Within Boltzmann equation in r²SCAN+U, Cu11Mn13O32 (C2/m) is found to have a share of the lattice thermal conductivity that is tunnelling between modes at 300 K by the Boltzmann equation in r2SCAN+U of 14.81 % and a mean width of the phonons, as a share of their frequency, at 300 K by the Boltzmann equation in r2SCAN+U of 2.09 %.
Within Boltzmann equation in r²SCAN+U, NiLiAsO4 (Imma) is found to have a share of the lattice thermal conductivity that is tunnelling between modes at 300 K by the Boltzmann equation in r2SCAN+U of 3.94 % and a mean width of the phonons, as a share of their frequency, at 300 K by the Boltzmann equation in r2SCAN+U of 1.83 %.